{"formula": "thortveitite-type Y2Si2O7", "case": "mobile holes (h⁺)", "xc": "HSE06 with spin–orbit coupling", "900 K Seebeck coefficient when doped to 1e+18 carriers per cubic centimeter [μV K⁻¹]": 838, "900 K Seebeck coefficient when doped to 1e+19 carriers per cubic centimeter [μV K⁻¹]": 640, "900 K Seebeck coefficient when doped to 1e+20 carriers per cubic centimeter [μV K⁻¹]": 442, "900 K Seebeck coefficient when doped to 1e+21 carriers per cubic centimeter [μV K⁻¹]": 247}
{"formula": "C14 ZrAl2", "sg": "P6_3/mmc", "xc": "r2SCAN", "electric field gradient (EFG) Vzz at zirconium nuclei [×10²¹ V/m²]": -1.26, "ηQ(Zr)": 0.00, "magnitude of e²qQ/h at the Zr site [MHz]": 5.35, "highest ν_NQR(Zr) [MHz]": 1.60}
{"formula": "Si2CN4", "sg": "Aea2", "case": "biaxially strained by -0.5% in the (001) plane", "xc": "PBEsol", "calculated band gap [eV]": 4.29}
{"formula": "L12 Fe3Al", "xc": "r2SCAN", "magnetic moment per atom [Bohr magnetons per atom]": 1.80, "observed": "Fe3Al (Fm-3m): saturation moment per atom 1.3 μB"}
{"formula": "intermetallic Ba4AlBi8", "sg": "Pmm2", "xc": "r2SCAN+rVV10", "density of states at the Fermi level [per eV per atom]": 0.45}
{"formula": "manganese iron silicide MnFeSi2", "sg": "P2_1", "xc": "r2SCAN", "largest atom-resolved magnetic moment [μ_B]": 1.99, "magnetic polarization J [T]": 0.81, "absolute DOS spin polarization at EF [%]": 68}
{"formula": "Sc6Se5", "sg": "C2/m", "case": "(010) surface, 11.3 Å film", "xc": "r2SCAN", "specific surface energy [J/m^2]": 0.84}
{"formula": "KOsONCl5", "sg": "P21/m", "xc": "r2SCAN+rVV10", "effective density of states in the valence band at 300 K [cm^-3]": 7.1e+20, "spacing between the uppermost valence band and the next one of like spin [eV]": 0.00}
{"formula": "bismuth iron oxide BiFeO4", "sg": "Cmmm", "xc": "r2SCAN+U", "number of 2p electrons per oxygen atom in filled states": 5.0, "O 2p-band center vs. VBM (occupied states) [eV]": -2.48}
{"formula": "beryllium cadmium tin phosphide BeCdSn2P4", "sg": "I-4", "case": "(100) surface", "xc": "the study of adsorption in HSE06+D4 (starting from r2SCAN's structures)", "ΔE_ads(CO) at the HSE06-D4 level [eV]": -0.52}
{"formula": "intermetallic Y6Cu2Ga", "sg": "Immm", "xc": "r2SCAN", "nearest-neighbour spacing d(Cu–Cu) [Å]": 2.38, "first-neighbor distance r(Y–Cu) [Å]": 2.77, "first-neighbor distance r(Y–Ga) [Å]": 3.04}
{"formula": "barium copper gold germanide Ba2CuAu3Ge4", "sg": "P-4m2", "xc": "r2SCAN", "first-neighbor distance r(Au–Ge) [Å]": 2.61, "first-neighbor distance r(Cu–Ge) [Å]": 2.61, "first-neighbor distance r(Ba–Cu) [Å]": 3.47}
{"formula": "indium tin vanadium chloride InSnVCl6", "sg": "P312", "xc": "r2SCAN+U+rVV10 shifted to the HSE06 gap", "refractive index for 589 nm light polarised normal to the c axis": 1.59, "refractive index along the c axis at 589 nm": 2.11}
{"formula": "yttrium magnesium copper germanide Y3Mg3CuGe2", "sg": "P-62m", "xc": "r2SCAN", "real part of the dielectric function at 633 nm": 7.3, "imaginary permittivity ε″ at 633 nm": 25}
{"formula": "intermetallic Mo3Pt5", "sg": "P4/mmm", "xc": "SevenNet-0 (machine-learned potential)", "V/N [Å^3/atom]": 15.5}
{"formula": "Mg2Sb2SeS3I2", "sg": "Cm", "xc": "r2SCAN", "direction-averaged optical dielectric constant": 7.261, "long-wavelength refractive index n∞ averaged over polarisation directions": 2.695}
{"formula": "LiI(111) [Fm-3m]/Li3P(0001) [P6_3/mmc] heterointerface", "xc": "r2SCAN+rVV10 with HSE06 band edges", "valence band offset of the film with respect to the substrate [eV]": -2.59, "conduction band offset of the film with respect to the substrate [eV]": 1.09}
{"formula": "tantalum rhodium indium antimonide Ta2Rh2InSb", "sg": "I-42d", "case": "mobile holes (h⁺)", "xc": "HSE06 with spin–orbit coupling", "300 K Seebeck coefficient when doped to 1e+18 carriers per cubic centimeter [μV K⁻¹]": 486, "300 K Seebeck coefficient when doped to 1e+19 carriers per cubic centimeter [μV K⁻¹]": 294, "300 K Seebeck coefficient when doped to 1e+20 carriers per cubic centimeter [μV K⁻¹]": 134, "300 K Seebeck coefficient when doped to 1e+21 carriers per cubic centimeter [μV K⁻¹]": 49}
{"formula": "C12H12Br2N2Zn", "sg": "P-1", "xc": "r2SCAN+rVV10", "CBM effective mass [m_e]": 6.70}
{"formula": "potassium bismuth selenide K2Bi8Se13", "sg": "C2/m", "xc": "r2SCAN+rVV10", "magnetic moment per atom [Bohr magnetons per atom]": 0.00}
{"formula": "beta-BiB3O6", "xc": "r2SCAN", "first-neighbor distance r(B–O) [Å]": 1.36, "first-neighbor distance r(Bi–O) [Å]": 2.23}
{"formula": "intermetallic In3Ga3Sn", "sg": "R-3", "xc": "r2SCAN", "spectral extent of optical hyperbolicity [eV]": 0.00, "average interband contribution to Im(ε) in the 800–2500 nm range": 106}
{"formula": "Rb3Y3PuSe8", "sg": "R-3m", "xc": "r2SCAN+rVV10", "first-neighbor distance r(Pu–Se) [Å]": 2.84, "first-neighbor distance r(Y–Se) [Å]": 2.86, "first-neighbor distance r(Rb–Se) [Å]": 3.41}
{"formula": "Ti2Rh5Sn", "sg": "Pbam", "xc": "r2SCAN", "average Bader charge of Ti [e]": 1.54, "average Bader charge of Rh [e]": -0.71, "average Bader charge of Sn [e]": 0.48}